HfPtCuAl (F-43m, #216) by r2SCAN => average imaginary part of the interband relative permittivity (800–2500 nm) 19
Ba2GeSi2 (C2/m, #12) by r2SCAN => average imaginary part of the interband relative permittivity (800–2500 nm) 21
HoCuAs2 (P4/nmm) by r2SCAN => average imaginary part of the interband relative permittivity (800–2500 nm) 15
HfIn (P4/mmm, #123) by r2SCAN => average imaginary part of the interband relative permittivity (800–2500 nm) 16
Hf4PtGe (P4/mcc, #124) by r2SCAN => average imaginary part of the interband relative permittivity (800–2500 nm) 40
HfCrAs2 (P-3m1) by r2SCAN => average imaginary part of the interband relative permittivity (800–2500 nm) 30
CaMg4Sn3 (P4/mmm) by r2SCAN => average imaginary part of the interband relative permittivity (800–2500 nm) 5.0
fluorite-type holmium dihydride by r2SCAN => average imaginary part of the interband relative permittivity (800–2500 nm) 0.00